DFT results

| compound | symmetry | system | method | remark | result |
|---|---|---|---|---|---|
| BaSb2O4 | R-3m | - | rVV10 | - | hole effective mass (harmonic mean over directions) 1.223 mₑ |
| BaSrNBr | R-3m | - | DFT-PBEsol | doubtful | hole effective mass (harmonic mean over directions) 2.969 mₑ |
| C4H8N2O2Se | P-1 | -1.5% uniaxial strain along [010] | DFT (LDA) | - | hole effective mass (harmonic mean over directions) 3.575 mₑ |
| Mg2CdZnTe4 | I-42m | +2% biaxial strain in the (001) plane | DFT-r2SCAN | - | hole effective mass (harmonic mean over directions) 0.384 mₑ; elastic strain energy 3.372 meV per atom; average in-plane stress (tensile positive) 0.828 GPa |
| Pb2MgS2Se | I4mm | - | DFT (LDA) | - | hole effective mass (harmonic mean over directions) 0.325 mₑ |
| Na3AsSe4 | I-43m | - | DFT-PBEsol | - | hole effective mass (harmonic mean over directions) 0.721 mₑ; G_VRH 4.92 GPa; Hill Young's modulus EH 13.79 GPa; stiffness matrix element C11 38.68 GPa; stiffness matrix element C12 15.17 GPa |
| La2CoAlO6 | R-3 | - | DFT-PBEsol | - | hole effective mass (harmonic mean over directions) 3.201 mₑ; G_VRH 59.94 GPa; Hill Young's modulus EH 163.4 GPa; stiffness matrix element C11 277.6 GPa; stiffness matrix element C12 177.4 GPa |
| ZrAgYS4 | Imma | - | SCAN | - | hole effective mass (harmonic mean over directions) 0.434 mₑ |
| Ga5NP4 | I-4 | - | DFT-PBEsol | - | hole effective mass (harmonic mean over directions) 0.249 mₑ; G_VRH 58.80 GPa; Hill Young's modulus EH 147.0 GPa; stiffness matrix element C11 164.4 GPa; stiffness matrix element C12 57.78 GPa |
| ordered ZnS0.25Se0.5Te0.25 | Pmm2 | - | DFT (LDA) | - | hole effective mass (harmonic mean over directions) 0.227 mₑ |
| Zn2Cd3MgS6 | P31m | - | r2SCAN+D4 | - | hole effective mass (harmonic mean over directions) 0.530 mₑ |
| Mg4CsSbAs2 | P4/mmm | - | DFT-PBEsol | - | hole effective mass (harmonic mean over directions) 0.530 mₑ; G_VRH 16.18 GPa; Hill Young's modulus EH 40.18 GPa; stiffness matrix element C11 70.35 GPa; stiffness matrix element C12 11.92 GPa |
| Al2Mg2Se5 | P-3m1 | - | GLLB-SC | - | hole effective mass (harmonic mean over directions) 0.746 mₑ |
| ordered Cd0.25Zn0.75Se0.75Te0.25 | Cm | - | DFT-PBEsol | - | hole effective mass (harmonic mean over directions) 0.187 mₑ; G_VRH 21.95 GPa; Hill Young's modulus EH 58.13 GPa; Poisson's ratio νH in the Hill approximation 0.324; polycrystalline longitudinal elastic wave velocity vl 3.893 km s⁻¹ |
| PbSi4C5 | I-4 | - | DFT-r2SCAN | - | hole effective mass (harmonic mean over directions) 1.027 mₑ; G_VRH 164.6 GPa; Hill Young's modulus EH 386.6 GPa; stiffness matrix element C11 384.9 GPa; stiffness matrix element C12 87.04 GPa |
| Sc2Sr2BaO6 | I4/mmm | - | SCAN+rVV10 | - | hole effective mass (harmonic mean over directions) 1.356 mₑ |
| ordered GaP0.25As0.25Sb0.5 | Pmm2 | - | DFT-r2SCAN | - | hole effective mass (harmonic mean over directions) 0.100 mₑ |
| SnSr2Se3 | P-3m1 | - | DFT-PBEsol | - | hole effective mass (harmonic mean over directions) 0.421 mₑ; G_VRH 28.02 GPa; Hill Young's modulus EH 70.49 GPa; stiffness matrix element C11 82.29 GPa; stiffness matrix element C12 24.66 GPa |
| Sr3Lu2Ag2O5Se2 | I4/mmm | - | DFT-r2SCAN | - | hole effective mass (harmonic mean over directions) 0.786 mₑ |
| KICl2 | P63/mmc | - | DFT-PBEsol | - | hole effective mass (harmonic mean over directions) 1.807 mₑ; stiffness matrix element C11 11.30 GPa; stiffness matrix element C12 7.52 GPa; stiffness matrix element C13 10.75 GPa; stiffness matrix element C33 25.27 GPa |
| AlLuIn2S6 | R3 | - | DFT-PBEsol | - | hole effective mass (harmonic mean over directions) 0.922 mₑ; G_VRH 33.60 GPa; Hill Young's modulus EH 89.02 GPa; stiffness matrix element C11 134.5 GPa; stiffness matrix element C12 68.54 GPa |
| LaBrClI | Pm | 3 + 3 superlattice | DFT-PBEsol | - | hole effective mass (harmonic mean over directions) 0.997 mₑ |
| C18H8N4O2 | C2/m | +1% uniaxial strain along [100] | r2SCAN+D3(BJ) | doubtful | hole effective mass (harmonic mean over directions) 1.927 mₑ |
| InPS3 | C2/m | - | TASK | doubtful | hole effective mass (harmonic mean over directions) 0.673 mₑ |